Formula	Space group	Theory	Result
perovskite AlTi3C	-	DFT-r2SCAN	net moment 0.00 μB/formula unit
rhombohedral Mg3O4H2	R-3m, No. 166	DFT-r2SCAN	total spin moment per formula unit 0.00 μB
hexagonal Sr3Mg16 intermetallic	P63/mmc, No. 194	DFT-r2SCAN	net magnetic moment 0.00 μB/formula unit
tetragonal K4CuO4 (potassium copper oxide)	I4/m, No. 87	DFT-r2SCAN	magnetic moment 1.00 μB/formula unit